Computed values

Calculations on WZrS$_{2}$Te$_{2}$ [P3m1, no. 156] with rev-vdW-DF2 yield an energy of formation of -0.7 eV/atom.
Calculations on Al$_{13}$Pt$_{9}$Sr$_{4}$ [P-6m2, no. 187] with r2SCAN yield an interband ε2 (0.5 eV) of 116, an interband ε2 (0.75 eV) of 60, an interband ε2 (1 eV) of 38, an interband ε2 (1.25 eV) of 29, an interband ε2 (1.5 eV) of 21 and an interband ε2 (2 eV) of 15.
Calculations on CuNa$_{5}$O$_{2}$S [P4/mmm, no. 123] with r2SCAN (remark: without LO-TO splitting) yield a top optical phonon of 664 cm-1.
Calculations on Cd2OBrF [C2/m] with r2SCAN yield an energy of formation of -1.5 eV/atom.
With r2SCAN+U, we obtain for Mn$_{3}$Tl$_{2}$O$_{8}$ [C2/m, no. 12] a states at the Fermi level per eV per atom of its element (Tl 6s) of 0.062, a states at the Fermi level per eV per atom of its element (Tl 6p) of 0.010, a states at the Fermi level per eV per atom of its element (Mn 3d) of 0.18 and a states at the Fermi level per eV per atom of its element (O 2p) of 0.057.
Calculations on PbKO$_{2}$ [P-1, no. 2] with r2SCAN yield an elastic constant (C24) of -2.8 GPa, an elastic constant (C25) of -6.2 GPa, an elastic constant (C26) of -11.6 GPa, an elastic constant (C34) of -3.0 GPa, an elastic constant (C35) of -8.7 GPa and an elastic constant (C36) of -1.5 GPa.
Calculations on TaTi [P4/mmm, no. 123] with r2SCAN yield a states at the Fermi level per eV per atom of its element (Ti 3d) of 1.41 and a states at the Fermi level per eV per atom of its element (Ta 5d) of 0.96.
With r2SCAN, we obtain for NbPd6Sb [P4/mmm] a shear modulus of 58.4 GPa, a Young's modulus of 158 GPa, a Poisson ratio of 0.35, a density of 11.2 g/cm³, a hydrostatic bulk modulus of 176 GPa and a universal anisotropy index of 0.31.
Calculations on TiCr$_{3}$Mg$_{2}$S$_{8}$ [R-3m, no. 166] (at a temperature of 600 K) with r2SCAN yield a lattice thermal conductivity within one 100 nm grain (a) of 3.9 W/(m K), a lattice thermal conductivity within one 100 nm grain (b) of 3.9 W/(m K) and a lattice thermal conductivity within one 100 nm grain (c) of 3.6 W/(m K).
With r2SCAN, we obtain for a (011) slab of Pd$_{2}$Nb [Immm, no. 71] (top layer Pd, then Nb) a surface energy of 2.3 J/m2.
With r2SCAN+rVV10 with HSE06 band edges, we obtain for bcc W (110) on a ZnF$_{2}$ (100) substrate, coincidence cell 2 (remark: this method failed a lab check: a barrier's change between two metals on one substrate) an electron barrier of 1.19 eV and a hole barrier of 4.96 eV.
With r2SCAN, we obtain for Rb2Np3ZrO12 [R-3m] an energy of formation of -3.0 eV/atom.
Calculations on In$_{2}$NbHf$_{5}$ [I4/mmm, no. 139] with r2SCAN yield a mean Bader charge (Hf) of 0.46 e, a mean Bader charge (Nb) of -0.56 e and a mean Bader charge (In) of -0.87 e.
With r2SCAN, we obtain for Pd$_{14}$MgSb [P4/mmm, no. 123] a colour CIELAB (L*) of 84, a colour CIELAB (a*) of 0.00, a colour CIELAB (b*) of 4 and a colour CIELAB (C*) of 4.
Calculations on LuAP (LuAlO$_{3}$) [P2$_{1}$/m, no. 11] with PBEsol yield a shear modulus (Hill average) of 65.36 GPa, a Young's modulus (Hill average) of 171.3 GPa, a Poisson's ratio (Hill average) of 0.310, a longitudinal speed of sound in a polycrystal of 6.080 km/s and a transverse speed of sound in a polycrystal of 3.189 km/s.
Calculations on an amorphous solid of 20.0% Li2O, 80.0% GeO2 by moles with r2SCAN+rVV10 (remark: a learned potential made the glass) yield an electronic dielectric constant of 2.93 and a static dielectric constant of 8.66.
Calculations on W$_{2}$CoLa$_{2}$Ba$_{2}$O$_{12}$ [R-3m, no. 166] with r2SCAN+U yield a hole mass (in the ab plane) of 2.4 m_e.
Calculations on SnSe monolayer on a NbN (100) electrode with r2SCAN+rVV10 (remark: the sheet didn't stay whole) yield a spacing of 2.783 Å, a work function of the contact of 3.199 eV and a change of vacuum level on adding the sheet of 0.382 eV.
Calculations on Rh$_{3}$Hf$_{2}$Mg$_{2}$ [R-3m, no. 166] with r2SCAN yield a wavelength (dip in reflectance) of 650 nm and a reflectance (dip in reflectance) of 49 %.
With r2SCAN, we obtain for Na$_{5}$C$_{3}$N$_{6}$ [Im-3m, no. 229] a mean Bader basin volume (Na) of 8.7 Å³, a mean Bader basin volume (C) of 7.4 Å³ and a mean Bader basin volume (N) of 19.7 Å³.
With r2SCAN, we obtain for FeCo2NiN [P4/mmm] a magnetisation of 1.51 T and a spin polarisation at Fermi level of -67 %.
Calculations on yttrium thiophosphate (YPS$_{4}$) [P-1, no. 2] (at a temperature of 600 K) with r2SCAN+rVV10 yield a median free path (heat carriers) of 13 nm, a median speed (heat carriers) of 2.1 km/s and a median lifetime (heat carriers) of 5.7 ps.
Calculations on Ag$_{2}$SiS$_{3}$ (001) on MgF$_{2}$ (100) with r2SCAN+rVV10 yield a work of separation of 0.27 J/m², a shortest distance across of 2.42 Å and an interface dipole of -0.17 eV.
Calculations on the (001) surface of PdAuCu3 [C2/c] (6.5 Å film) with WC yield a work function of 5.0 eV.